r²SCAN+rVV10 with HSE06 band edges predicts that In on Cd's site in Mg3CdTe4 (P-43m) has a number of unpaired electrons in the +1 charge state of 0.00, a number of unpaired electrons in the 0 charge state of 1 and a number of unpaired electrons in the -1 charge state of 0.00.
r²SCAN with HSE06 band edges gives a zirconium vacancy defect in ordered Hf0.75Zr0.25O2 (P1, no. 1) a number of unpaired electrons in the +2 charge state of 0.00, a number of unpaired electrons in the +1 charge state of 1, a number of unpaired electrons in the 0 charge state of 0.00, a number of unpaired electrons in the -1 charge state of 1, a number of unpaired electrons in the -2 charge state of 0.00 and a number of unpaired electrons in the -3 charge state of 1.
r²SCAN with HSE06 band edges gives N on Ge's site in Sr5Ge2N6 (C2/c) a number of unpaired electrons in the +1 charge state of 0.00, a number of unpaired electrons in the 0 charge state of 1 and a number of unpaired electrons in the -1 charge state of 0.00.
r²SCAN with HSE06 band edges gives a niobium-on-hafnium substitution in rutile hafnium(IV) oxide a number of unpaired electrons in the +1 charge state of 0.00, a number of unpaired electrons in the 0 charge state of 1, a number of unpaired electrons in the -1 charge state of 2, a number of unpaired electrons in the -2 charge state of 3 and a number of unpaired electrons in the -3 charge state of 2.
r²SCAN with HSE06 band edges gives a carbon-on-oxygen substitution in magnesium monoxide a number of unpaired electrons in the +4 charge state of 0.00, a number of unpaired electrons in the +2 charge state of 0.00, a number of unpaired electrons in the 0 charge state of 2, a number of unpaired electrons in the -1 charge state of 1 and a number of unpaired electrons in the -2 charge state of 0.00.
r²SCAN with HSE06 band edges predicts that a tantalum vacancy defect in lithiowodginite (LiTa3O8) (8f site at (0.24, 0.09, 0.75)) has a number of unpaired electrons in the -5 charge state of 0.00.
r²SCAN with HSE06 band edges gives magnesium on the silicon site in enstatite (magnesium metasilicate) (Wyckoff 8c, x = 0.2, y = 0.03, z = 0.84) a number of unpaired electrons in the +1 charge state of 1, a number of unpaired electrons in the 0 charge state of 0.00, a number of unpaired electrons in the -1 charge state of 1 and a number of unpaired electrons in the -2 charge state of 0.00.
r²SCAN with HSE06 band edges gives a nitrogen-on-oxygen substitution in strontium zincate (Pnma, no. 62) (Wyckoff 4c, x = 0.26, y = 0.25, z = 0.46) a number of unpaired electrons in the +1 charge state of 2, a number of unpaired electrons in the 0 charge state of 1 and a number of unpaired electrons in the -1 charge state of 0.00.
r²SCAN with HSE06 band edges predicts that a barium vacancy defect in Ba3W2O9 (R-3m, no. 166) (Wyckoff 6c, x = 0, y = 0, z = 0.21) (remark: By its imaginary polar vibration the perfect crystal would distort at 0 K, and these numbers are for the undistorted form) has a number of unpaired electrons in the +2 charge state of 2 and a number of unpaired electrons in the -2 charge state of 0.00.
r²SCAN with HSE06 band edges predicts that a calcium vacancy defect in ordered CaSe0.2S0.8 (C2/m, no. 12) (crystallographic site 2a located at 0, 0, 0) has a number of unpaired electrons in the -1 charge state of 1 and a number of unpaired electrons in the -2 charge state of 0.00.
r²SCAN+rVV10 with HSE06 band edges gives K on Na's site in KNaTe (Pnma) a number of unpaired electrons in the +1 charge state of 1 and a number of unpaired electrons in the 0 charge state of 0.00.
r²SCAN with HSE06 band edges predicts that In on Ag's site in AgInS2 (Pna21) has a number of unpaired electrons in the +2 charge state of 0.00, a number of unpaired electrons in the +1 charge state of 1 and a number of unpaired electrons in the 0 charge state of 0.00.
r²SCAN with HSE06 band edges gives a nitrogen-on-selenium substitution in ordered Mg0.25Zn0.75Se (P-43m, no. 215) (remark: further charges may be stable) a number of unpaired electrons in the 0 charge state of 1 and a number of unpaired electrons in the -1 charge state of 0.00.
r²SCAN with HSE06 band edges gives a nitrogen-on-oxygen substitution in Cu2MgO4 (I4_1/a, no. 88) a number of unpaired electrons in the +1 charge state of 0.00 and a number of unpaired electrons in the 0 charge state of 1.
r²SCAN with HSE06 band edges predicts that an oxygen vacancy defect in M'-lutetium orthotantalate (4g site at (0.27, 0.43, -0.0)) (remark: further charges may be stable) has a number of unpaired electrons in the +2 charge state of 0.00, a number of unpaired electrons in the 0 charge state of 0.00, a number of unpaired electrons in the -1 charge state of 1 and a number of unpaired electrons in the -2 charge state of 0.00.
r²SCAN with HSE06 band edges predicts that a chromium-on-gallium substitution in Ag2InGaS4 (I-4, no. 82) (remark: further charges may be stable) has a number of unpaired electrons in the +1 charge state of 2, a number of unpaired electrons in the 0 charge state of 3 and a number of unpaired electrons in the -1 charge state of 4.
r²SCAN with HSE06 band edges gives an aluminum-on-gallium substitution in Rh2O3(II)-type gallium sesquioxide a number of unpaired electrons in the +2 charge state of 0.00, a number of unpaired electrons in the +1 charge state of 1 and a number of unpaired electrons in the 0 charge state of 0.00.
r²SCAN with HSE06 band edges gives an indium vacancy defect in In4Sn3O12 (P1, no. 1) (crystallographic site 1a located at 0, 0, 0) a number of unpaired electrons in the +2 charge state of 1, a number of unpaired electrons in the +1 charge state of 2, a number of unpaired electrons in the 0 charge state of 1, a number of unpaired electrons in the -1 charge state of 0.00 and a number of unpaired electrons in the -3 charge state of 0.00.
r²SCAN with HSE06 band edges gives a lithium-on-strontium substitution in ordered Sr0.8Ca0.2O (I4/m, no. 87) (remark: further charges may be stable) a number of unpaired electrons in the +1 charge state of 0.00, a number of unpaired electrons in the 0 charge state of 1 and a number of unpaired electrons in the -1 charge state of 0.00.
r²SCAN with HSE06 band edges gives a boron-on-silicon substitution in Mg3Al2Si3O12 garnet (remark: further charges may be stable) a number of unpaired electrons in the 0 charge state of 1 and a number of unpaired electrons in the -1 charge state of 0.00.
r²SCAN with HSE06 band edges gives Nb vacancy in B-Nb2O5 (C2/c) (remark: further charges may be stable) a number of unpaired electrons in the +3 charge state of 0.00, a number of unpaired electrons in the +2 charge state of 3, a number of unpaired electrons in the 0 charge state of 1, a number of unpaired electrons in the -1 charge state of 2 and a number of unpaired electrons in the -5 charge state of 0.00.
r²SCAN with HSE06 band edges predicts that a strontium vacancy defect in Sr2ZnMoO6 (I4/m, no. 87) (remark: further charges may be stable) has a number of unpaired electrons in the +3 charge state of 1, a number of unpaired electrons in the +2 charge state of 0.00 and a number of unpaired electrons in the -2 charge state of 0.00.
r²SCAN+rVV10 with HSE06 band edges predicts that a vanadium vacancy defect in divanadium pentoxide (Pnma, no. 62) (Wyckoff 4c, x = 0.37, y = 0.25, z = 0.02) (remark: further charges may be stable) has a number of unpaired electrons in the +3 charge state of 0.00, a number of unpaired electrons in the +2 charge state of 1, a number of unpaired electrons in the 0 charge state of 1, a number of unpaired electrons in the -1 charge state of 0.00, a number of unpaired electrons in the -2 charge state of 1 and a number of unpaired electrons in the -3 charge state of 0.00.
r²SCAN with HSE06 band edges predicts that an aluminum-on-titanium substitution in ordered Hf0.75Ti0.25O2 (P-1, no. 2) has a number of unpaired electrons in the +1 charge state of 0.00, a number of unpaired electrons in the 0 charge state of 1 and a number of unpaired electrons in the -1 charge state of 0.00.
r²SCAN with HSE06 band edges predicts that a selenium vacancy defect in BaCuSeF (P4/nmm, no. 129) has a number of unpaired electrons in the +2 charge state of 0.00, a number of unpaired electrons in the 0 charge state of 0.00, a number of unpaired electrons in the -1 charge state of 1 and a number of unpaired electrons in the -2 charge state of 0.00.
r²SCAN with HSE06 band edges predicts that a nitrogen-on-oxygen substitution in Ba3As2P4O16 (C2/c, no. 15) (8f site at (0.16, 0.43, 0.34)) has a number of unpaired electrons in the +1 charge state of 0.00, a number of unpaired electrons in the 0 charge state of 1 and a number of unpaired electrons in the -1 charge state of 0.00.
r²SCAN with HSE06 band edges gives an yttrium vacancy defect in CaY2S4 (Pnma, no. 62) (Wyckoff 4c, x = 0.39, y = 0.25, z = 0.92) (remark: further charges may be stable) a number of unpaired electrons in the +3 charge state of 0.00, a number of unpaired electrons in the +2 charge state of 1, a number of unpaired electrons in the +1 charge state of 0.00, a number of unpaired electrons in the -1 charge state of 0.00, a number of unpaired electrons in the -2 charge state of 1 and a number of unpaired electrons in the -3 charge state of 0.00.
r²SCAN with HSE06 band edges predicts that N on O's site in Sr4AlNbO8 (P21/c) (site 4e at 0.05 0.71 0.87) has a number of unpaired electrons in the +2 charge state of 1, a number of unpaired electrons in the 0 charge state of 1 and a number of unpaired electrons in the -1 charge state of 0.00.
r²SCAN with HSE06 band edges predicts that zinc on the arsenic site in Zn4O(AsO4)2 (P2_1/c, no. 14) (4e site (0.34, 0.5, 0.73)) has a number of unpaired electrons in the +2 charge state of 1, a number of unpaired electrons in the +1 charge state of 0.00, a number of unpaired electrons in the 0 charge state of 1, a number of unpaired electrons in the -1 charge state of 0.00, a number of unpaired electrons in the -2 charge state of 1 and a number of unpaired electrons in the -3 charge state of 0.00.
r²SCAN with HSE06 band edges gives an iron-on-calcium substitution in Sr2CaO3 (P-3m1, no. 164) a number of unpaired electrons in the +3 charge state of 3, a number of unpaired electrons in the +2 charge state of 4, a number of unpaired electrons in the +1 charge state of 5, a number of unpaired electrons in the 0 charge state of 4 and a number of unpaired electrons in the -1 charge state of 3.
r²SCAN with HSE06 band edges predicts that a nitrogen-on-oxygen substitution in alpha-Y2TiO5 (Wyckoff 4c, x = 0.27, y = 0.25, z = 0.38) (remark: further charges may be stable) has a number of unpaired electrons in the +3 charge state of 0.00, a number of unpaired electrons in the +2 charge state of 1, a number of unpaired electrons in the 0 charge state of 1 and a number of unpaired electrons in the -1 charge state of 0.00.
r²SCAN with HSE06 band edges predicts that an antimony-on-germanium substitution in kesterite-type CZGeS has a number of unpaired electrons in the +1 charge state of 0.00, a number of unpaired electrons in the 0 charge state of 1 and a number of unpaired electrons in the -1 charge state of 0.00.